According to PBEsol+DMFT, monoclinic Co2Ga4IrPd (space group C2/m, no. 12) (ordered, space group C2/m) has an electronic heat capacity coefficient of 21.568 mJ/(mol K²).
According to PBEsol+DMFT, Hf2RhZn (space group P4/mmm) has an electronic heat capacity coefficient of 5.092 mJ/(mol K²).
At the PBEsol+DMFT level, tetragonal N4Sc4Ti (space group I4/m, no. 87) shows an electronic heat capacity coefficient of 8.055 mJ/(mol K²).
According to PBEsol+DMFT, RbTiBr3 (space group P63/mmc) (-0.8% biaxial strain in the (11-20) plane) has an electronic heat capacity coefficient of 56.45 mJ/(mol K²).
At the PBEsol+DMFT level, rhombohedral CuLaO3 (under biaxial strain of -1.5% in the (10-10) plane) shows an electronic heat capacity coefficient of 3.550 mJ/(mol K²).
According to PBEsol+DMFT, triclinic ordered Ta0.75Nb0.25P2 (space group P1, no. 1) has an electronic heat capacity coefficient of 0.285 mJ/(mol K²).
According to PBEsol+DMFT, cubic ordered BaMo0.5W0.5O3 (space group Fm-3m, no. 225) has an electronic heat capacity coefficient of 21.985 mJ/(mol K²).
According to PBEsol+DMFT, IrRu7 (space group Fm-3m) has an electronic heat capacity coefficient of 23.680 mJ/(mol K²).
According to PBEsol+DMFT, orthorhombic Co5Ni (space group Cmmm, no. 65) has an electronic heat capacity coefficient of 104.46 mJ/(mol K²).
At the PBEsol+DMFT level, a hexagonal Au3Pd(0001) slab (space group P6_3/mmc, no. 194) (d_slab = 9.4 Å) shows an electronic heat capacity coefficient of 2.252 mJ/(mol K²).
At the PBEsol+DMFT level, tetragonal Al4CoGe2Sc2 (space group I4/mmm, no. 139) shows an electronic heat capacity coefficient of 5.355 mJ/(mol K²).
According to PBEsol+DMFT, TiCuAgF8 (space group P3m1) (at 16 GPa) has an electronic heat capacity coefficient of 29.69 mJ/(mol K²).
According to PBEsol+DMFT, orthorhombic AlMoSi (space group Fdd2, no. 43) (using the TaAlSi cell parameters) has an electronic heat capacity coefficient of 5.373 mJ/(mol K²).
At the PBEsol+DMFT level, tetragonal NiPt5Rh2 (space group I4/mmm, no. 139) shows an electronic heat capacity coefficient of 41.416 mJ/(mol K²).
According to PBEsol+DMFT, hexagonal triiron tetraselenide (Fe3Se4) (space group P6_3/m, no. 176) has an electronic heat capacity coefficient of 63.581 mJ/(mol K²).
At the PBEsol+DMFT level, a hexagonal CoNbP(10-10) slab (space group P-62m, no. 189) (d_slab = 5.2 Å) shows an electronic heat capacity coefficient of 13.350 mJ/(mol K²).
According to PBEsol+DMFT, Ba2HfNbO6 (space group Fm-3m) has an electronic heat capacity coefficient of 10.29 mJ/(mol K²).
According to PBEsol+DMFT, orthorhombic MnTa5 (space group Cmmm, no. 65) has an electronic heat capacity coefficient of 16.314 mJ/(mol K²).
According to PBEsol+DMFT, the (110) surface of TaMoN (space group P4/nmm) (4.3 Å film) has an electronic heat capacity coefficient of 4.662 mJ/(mol K²).
At the PBEsol+DMFT level, TiNbIn2 (space group P4/mmm) shows an electronic heat capacity coefficient of 6.888 mJ/(mol K²).
According to PBEsol+DMFT, Hf2CoIr2NiAl2 (space group P-4m2) has an electronic heat capacity coefficient of 22.400 mJ/(mol K²).
At the PBEsol+DMFT level, gamma-CuTi-type AgTi shows an electronic heat capacity coefficient of 1.920 mJ/(mol K²).
At the PBEsol+DMFT level, monoclinic Al8FeOs2Ru (space group Pm, no. 6) shows an electronic heat capacity coefficient of 19.91 mJ/(mol K²).
At the PBEsol+DMFT level, a hexagonal LaNiP2Sc(10-10) slab (space group P6_3mc, no. 186) (d_slab = 6.9 Å) shows an electronic heat capacity coefficient of 7.480 mJ/(mol K²).
According to PBEsol+DMFT, cubic Ni7V (space group Fm-3m, no. 225) (under biaxial strain of +2% in the (001) plane) has an electronic heat capacity coefficient of 51.496 mJ/(mol K²).
According to PBEsol+DMFT, trigonal ordered Ti0.5Hf0.5S0.5Se1.5 (space group P3m1, no. 156) has an electronic heat capacity coefficient of 0.438 mJ/(mol K²).
According to PBEsol+DMFT, monoclinic Ni3Rh4 (space group Cm, no. 8) (under 7.5 GPa pressure) has an electronic heat capacity coefficient of 50.323 mJ/(mol K²).
At the PBEsol+DMFT level, YRh2GaSi (space group P4/nmm) shows an electronic heat capacity coefficient of 7.050 mJ/(mol K²).
At the PBEsol+DMFT level, rhombohedral AuPd2V (space group R-3m, no. 166) shows an electronic heat capacity coefficient of 14.072 mJ/(mol K²).
According to PBEsol+DMFT, rhombohedral GaPdPt2Sc4 (space group R-3m, no. 166) has an electronic heat capacity coefficient of 11.632 mJ/(mol K²).
According to PBEsol+DMFT, tetragonal Ag7Ru (space group I4/mmm, no. 139) has an electronic heat capacity coefficient of 19.088 mJ/(mol K²).
According to PBEsol+DMFT, tetragonal AgCo4 (space group I4/m, no. 87) has an electronic heat capacity coefficient of 109.80 mJ/(mol K²).